## HfZr3C4 [No. 221]
PET-OMAD-S (machine-learned potential) results
unit cell volume: 100.8 Å³
number of atoms in the cell: 8

## SrAl2B2O7 [No. 155]
PET-MAD-S 1.6 (machine-learned potential) results
unit cell volume (hexagonal axes): 502.0 Å³
number of atoms in the cell: 36

## HfZr2VO8 [No. 38]
DFT (PBEsol) results
unit cell volume (24 atoms): 253.7 Å³
volume per atom: 10.57 Å³

## GdIr2Ga2 [I4/mmm]
AM05+U results
unit cell volume (Z = 2): 175.6 Å³

## Ru3Co3Ni2Al4 [No. 10]
SevenNet-l3i5 (machine-learned potential) results
unit cell volume (12 atoms): 148.1 Å³

## CuSn2GaO4 [No. 12]
HSE06 hybrid DFT results
unit cell volume: 230.1 Å³
number of atoms in the cell: 16

## HgMg2S2Se [Imm2]
SevenNet-0+D3(BJ) (machine-learned potential) results
unit cell volume (Z = 2): 294.7 Å³
volume per atom: 24.55 Å³

## Mg2V2O7 [P-1]
SevenNet-0 (machine-learned potential) results
unit cell volume: 278.7 Å³
number of atoms in the cell: 22
volume per atom: 12.67 Å³